1. ZnVAsO$_6$ [P$\bar{3}$1c, #163]: r2SCAN + spin-orbit coupling undoped conductivity over relaxation time (900 K) 0.00070 ×10¹⁸ per Ω m s